Computed values

We ran r2SCAN meta-GGA on CoNi4PtW6 in Amm2 and found that its largest Pt–ligand distance in the first coordination shell is 2.779 Å.